DFT results

Q: What does r2SCAN+rVV10 give for Na3LiBi4O12 (P21/m)?
A: The unit-cell volume is 545.6 Å³ and the number of formula units Z is 2.

Task: estimate the r²SCAN result for CoRuSi₄ (P4/mmm, No. 123).
Answer: volume of the conventional unit cell (Z = 1) 81.60 Å³

Q: What does GGA-PBEsol give for Li4Ga4S4Te3Se (P1)?
A: The conventional cell volume is 374.4 Å³ and the number of atoms in the cell is 16.

Task: estimate the r²SCAN result for KSb(BO3)2 (R-3).
Answer: volume of the conventional unit cell (hexagonal axes) 377.1 Å³ and number of atoms in the cell 30

Task: estimate the GGA-PBE result for WC-type TaC.
Answer: conventional cell volume 23.31 Å³ and number of formula units Z 1

Task: estimate the HISS result for NiSe (P4₂/mmc, No. 131).
Answer: cell volume 74.28 Å³ and number of formula units Z 2

Task: estimate the r²SCAN result for Ga₂InSb₂As (Imm2, No. 44).
Answer: conventional cell volume (12 atoms) 343.7 Å³

Q: What does HSE give for AlGaN2 (R-3m)?
A: The cell volume V (hexagonal axes, 12 atoms) is 105.3 Å³ and the volume per atom is 8.778 Å³.

Task: estimate the LDA result for ZrSi₂O₆ (C222, No. 21).
Answer: conventional cell volume 304.3 Å³ and number of formula units Z 2

Task: estimate the PET-OMAD-S (machine-learned potential) result for BiSb (P6₃/mmc, No. 194).
Answer: unit-cell volume 126.7 Å³, number of atoms in the cell 4 and volume per atom 31.68 Å³

Task: estimate the r²SCAN result for Bi₃BaO₄SeI (C2/m, No. 12).
Answer: volume of the unit cell (Z = 4) 930.4 Å³ and volume per atom 23.26 Å³

Task: estimate the r2SCAN+rVV10 result for RbLiIn2F6 (R3m).
Answer: cell volume (hexagonal axes) 432.0 Å³ and number of formula units Z 3

Q: What does MACE-MPA-0 (machine-learned potential) give for W₅HfN₆ (P3̄1m, No. 162)?
A: The unit cell volume (12 atoms) is 123.2 Å³ and the volume per atom is 10.27 Å³.

Task: estimate the GGA-PBEsol result for Al₂Cu₂SeS₃ (Pm, No. 6).
Answer: unit-cell volume 184.1 Å³, number of atoms in the cell 8 and volume per atom 23.01 Å³

Q: What does r²SCAN give for MnNi6Zn5 (Cmmm)?
A: The cell volume V (Z = 2) is 279.8 Å³ and the volume per atom is 11.66 Å³.

Q: What does r2SCAN+U give for CoLi₂F₄ (Imma, No. 74)?
A: The volume of the conventional unit cell is 290.1 Å³ and the number of formula units Z is 4.

Q: What does TM give for RhNaS₂ (R3̄m, No. 166)?
A: The volume of the unit cell (hexagonal axes) is 208.3 Å³, the number of atoms in the cell is 12 and the volume per atom is 17.36 Å³.

Q: What does SOGGA11 give for Pd₂B (I4/mcm, No. 140)?
A: The volume of the conventional unit cell (12 atoms) is 145.5 Å³.

Q: What does HSE give for In₄Au₂Ni (R3̄m, No. 166)?
A: The volume of the unit cell (hexagonal axes, Z = 3) is 451.8 Å³.

Q: What does PBE+U give for FeMnCsF₆ (Imma, No. 74)?
A: The unit cell volume (36 atoms) is 625.0 Å³.

Q: What does r2SCAN+rVV10 give for K₂Na(CO₃)(HCO₃)·2H₂O (Pnma, No. 62)?
A: The volume of the conventional unit cell (72 atoms) is 810.0 Å³ and the volume per atom is 11.25 Å³.

Q: What does r2SCAN+SOC give for Ti2RhPtCuAgAl2 (I-4)?
A: The unit-cell volume (32 atoms) is 470.7 Å³.

Q: What does HSE give for PbGa₂Te₄ (C2/m, No. 12)?
A: The volume of the conventional unit cell is 489.6 Å³ and the number of atoms in the cell is 14.

Task: estimate the HSE result for CaPbGeO4 (Fdd2).
Answer: conventional cell volume 843.8 Å³ and number of formula units Z 8

Q: What does TM give for Pd₃Te₂ (R32, No. 155)?
A: The conventional cell volume (hexagonal axes, Z = 3) is 311.6 Å³.

Q: What does r²SCAN give for Y2RuIrZn (Imm2)?
A: The unit cell volume (Z = 2) is 199.1 Å³.

Task: estimate the GGA-PBE result for Ta₂Si (P3̄m1, No. 164).
Answer: unit cell volume 53.13 Å³ and number of atoms in the cell 3

Task: estimate the GGA-PBE result for Ti3Nb2VN6 (Amm2).
Answer: unit cell volume (24 atoms) 235.7 Å³ and volume per atom 9.820 Å³

Q: What does GGA-PBE give for Te (Pmma, No. 51) (remark: doubtful: it relaxed to a cell whose proportions differ from the given one's by over 8%)?
A: The volume of the conventional unit cell is 132.7 Å³, the number of atoms in the cell is 4 and the volume per atom is 33.17 Å³.

Q: What does r²SCAN give for ScZr7 (P-6m2)?
A: The volume of the unit cell is 188.4 Å³ and the number of formula units Z is 1.

Q: What does r²SCAN give for SbB₄P₅ (R3m, No. 160)?
A: The unit cell volume (hexagonal axes) is 424.9 Å³ and the number of atoms in the cell is 30.

Task: estimate the r²SCAN result for Ti₂Ge (Pnma, No. 62).
Answer: conventional cell volume 197.5 Å³ and number of atoms in the cell 12